DFT results

According to the study of doping limits (r2SCAN, against HSE06's band edges), Zn2PN3 (space group Cmc21) has a n-type doping limit below the conduction-band bottom of 0.74 eV, a p-type doping limit above the valence-band top of 0.47 eV and a lower doping limit of 0.47 eV. At the the study of doping limits (r2SCAN+rVV10, against HSE06's band edges) level, YPtSb (space group F-43m, cubic) shows a n-type doping limit below the conduction-band bottom of -0.50 eV and a p-type doping limit above the valence-band top of -1.51 eV. At the the study of doping limits (r2SCAN+rVV10, against HSE06's band edges) level, MgHg3Te4 (space group P-43m, cubic) shows a n-type doping limit below the conduction-band bottom of -0.23 eV, a p-type doping limit above the valence-band top of -0.01 eV and a lower doping limit of -0.23 eV. At the the study of doping limits (r2SCAN+rVV10, against HSE06's band edges) level, Te4O9 (space group R-3, rhombohedral) shows a n-type doping limit below the conduction-band bottom of 0.47 eV and a p-type doping limit above the valence-band top of 1.02 eV. At the the study of doping limits (r2SCAN+rVV10, against HSE06's band edges) level, BiScSe3 (space group P2_1/m, monoclinic) shows a n-type doping limit below the conduction-band bottom of 0.29 eV, a p-type doping limit above the valence-band top of 0.05 eV and a higher doping limit of 0.29 eV.